Computed values

formula & space group & functional & bulk modulus [GPa] \\
\hline
Li₆ZnO₄ & P4₂/nmc & r2SCAN meta-GGA & 95 \\